With r2SCAN+D3(BJ), we obtain for zinc selenide (ZnSe) (+1.5% biaxial strain in the (001) plane) an average electron effective mass of 0.13 m_e. As measured, unstrained ZnSe (F-43m) has an electron mass of 0.134 m_e (conduction band edge).
Calculations on ordered Si0.5Ge0.5O2 (I41md) with r2SCAN yield an average electron effective mass of 0.36 m_e.
With LDA, we obtain for BeZnS2 (P-4m2) an average electron effective mass of 0.39 m_e.
Calculations on YAlN2 (P3m1) (-1% biaxial strain in the (0001) plane) with PBEsol yield an average electron effective mass of 0.26 m_e.
Calculations on calcium cyanamide (CaCN2) (R-3m) with PBE yield an average electron effective mass of 0.62 m_e.
With PBE+D3(BJ), we obtain for Mg2ZnO3 (I4/mmm) (+2.25% biaxial strain in the (001) plane, other dimensions held) an average electron effective mass of 0.28 m_e.
With LDA, we obtain for In2ScN3 (P-3m1) an average electron effective mass of 0.17 m_e.
Calculations on ceria (CeO2) (Fm-3m) (-1.5% biaxial strain in the (001) plane) with r2SCAN (remark: doubtful) yield an average electron effective mass of 3.15 m_e.
With BLYP, we obtain for zinc-blende SiGe (F-43m) (+0.5% biaxial strain in the (001) plane) (remark: doubtful) an average electron effective mass of 0.14 m_e.
Calculations on antifluorite lithium selenide (+0.8% uniaxial strain along [001]) with PBEsol (remark: doubtful) yield an average electron effective mass of 0.37 m_e.
Calculations on CaPb2GeS4 (R-3m) with r2SCAN yield an average electron effective mass of 0.30 m_e.
Calculations on Na3SnSb3Te7 (R3) with r2SCAN+rVV10 yield an average electron effective mass of 0.26 m_e.
Calculations on ordered Mg0.5Cd0.5Te (P-4m2) with PBE yield an average electron effective mass of 0.12 m_e.
With PBEsol, we obtain for lonsdaleite silicon (remark: doubtful: the gap is so narrow that the bands may be inverted) an average electron effective mass of 0.27 m_e. Experimentally, Si (phase not stated) has an electron mass of 0.19 m_e (light electrons (smaller of two masses)).
Calculations on NaInO2 (R-3m) (+0.5% uniaxial strain along [0001]) with mBJ yield an average electron effective mass of 0.43 m_e.
With GLLB-SC, we obtain for SrCP2 (R-3m) (remark: doubtful) an average electron effective mass of 0.38 m_e.
With r2SCAN, we obtain for La4LuSc3O12 (P-1) (+2% uniaxial strain along [001], other dimensions held) an average electron effective mass of 1.51 m_e.
Calculations on rock-salt SrO (Fm-3m) (+2.25% biaxial strain in the (001) plane) with LDA yield an average electron effective mass of 0.50 m_e. Experiment gives unstrained SrO (Fm-3m) an electron mass of 0.77 m_e (polaron, Hall mobility).
Calculations on boron subphosphide (B6P) (R-3m) (+2.4% biaxial strain in the (0001) plane, other dimensions held) with PBEsol yield an average electron effective mass of 0.37 m_e.
With GLLB-SC, we obtain for Rb2HgO2 (I4/mmm) an average electron effective mass of 0.99 m_e.
Calculations on rutile tin dioxide (-1.5% biaxial strain in the (001) plane) with PBEsol yield an average electron effective mass of 0.18 m_e. When unstrained SnO2 (P42/mnm) is measured, the electron mass is 0.3 m_e (density-of-states).
Calculations on strontium orthoplumbate (Sr2PbO4) (I4/mmm) with r2SCAN yield an average electron effective mass of 0.43 m_e.
Calculations on LiPbO(OH) (P4/nmm) with r2SCAN yield an average electron effective mass of 0.41 m_e.
Calculations on FeIn3O6 (Ia-3) with r2SCAN+U yield an average electron effective mass of 0.27 m_e.